Simulation summary

| formula | space group | functional | result |
|---|---|---|---|
| Nb-Co-Ga compound Nb$_2$Co$_3$Ga | P6$_3$/mmc, no. 194 | r2SCAN meta-GGA | volume of the conventional unit cell (12 atoms) 164.6 Å³ |
| InAlO3 | P63/mmc | SevenNet-0 (machine-learned potential) | volume of the conventional unit cell (10 atoms) 112.6 Å³ |